First-principles data

Within hybrid DFT (HSE06), Ni migration by the interstitial mechanism in C (diamond-cubic, charge 0) is found to have a migration barrier (in all three dimensions) of 0.48 eV.
Cs₈Au₄Br₃Cl in R3̄m was studied in r²SCAN+rVV10, where its field gradient Vzz (Br) equals -0.26 ×10²¹ V/m², its field gradient's asymmetry (Br) equals 0.54, its quadrupole coupling size (Br) equals 1.97 MHz, its highest NQR line (Br) equals 1.03 MHz, its field gradient Vzz (Cl) equals 0.054 ×10²¹ V/m² and its field gradient's asymmetry (Cl) equals 0.00.
Co4PdSe8 in F-43m was studied in DFT (r2SCAN), where its interband ε2 (0.5 eV) equals 44, its interband ε2 (0.75 eV) equals 45, its interband ε2 (1 eV) equals 16, its interband ε2 (1.25 eV) equals 11, its interband ε2 (1.5 eV) equals 12 and its interband ε2 (2 eV) equals 15.
BaSrMgGa in F-43m was studied in DFT (r2SCAN), where its reflectance (450 nm) equals 62 %, its reflectance (550 nm) equals 67 %, its reflectance (633 nm) equals 60 % and its reflectance (650 nm) equals 59 %.